crystal  space group  method  remark  result
Pb3Si5  I-42m  SevenNet-0 (machine-learned potential)  -  volume of the conventional unit cell 457.6 Å³; number of atoms in the cell 16
Rb3Bi(AsO4)2  P-3m1  r2SCAN meta-GGA  -  volume of the conventional unit cell 248.5 Å³; number of atoms in the cell 14; volume per atom 17.75 Å³
AuGaTe2  R3m  PET-OMat-S (machine-learned potential)  -  volume of the conventional unit cell (hexagonal axes) 382.8 Å³; number of formula units Z 3; volume per atom 31.90 Å³
HfPtNi2  P4/mmm  HSE06 hybrid DFT  -  volume of the conventional unit cell (Z = 1) 55.34 Å³; volume per atom 13.84 Å³
BeCd4SSe4  R3m  DFT (PBEsol)  -  volume of the conventional unit cell (hexagonal axes) 753.6 Å³; number of formula units Z 3; volume per atom 25.12 Å³
Cu2CdSnS2Se2  Fmm2  HISS+SOC  -  volume of the conventional unit cell 730.1 Å³; number of atoms in the cell 32; volume per atom 22.82 Å³
HgSiS  P3m1  rev-vdW-DF2  -  volume of the conventional unit cell (Z = 1) 70.47 Å³; volume per atom 23.49 Å³
CuGeO3  Pnma  r2SCAN+U+rVV10  -  volume of the conventional unit cell 209.2 Å³; number of atoms in the cell 20; volume per atom 10.46 Å³
Al3NSb2  I-4m2  SevenNet-l3i5 (machine-learned potential)  doubtful: it relaxed to a cell whose proportions differ from the given one's by over 8%  volume of the conventional unit cell (Z = 2) 256.5 Å³
SnGe  Pnnm  r2SCAN meta-GGA  -  volume of the conventional unit cell 230.2 Å³; number of formula units Z 4; volume per atom 28.78 Å³
CoRu3Si8  Pm-3m  DFT (PBEsol)  -  volume of the conventional unit cell (12 atoms) 170.9 Å³
NdOBr  P4/nmm  DFT (PBEsol)  -  volume of the conventional unit cell 118.0 Å³; number of atoms in the cell 6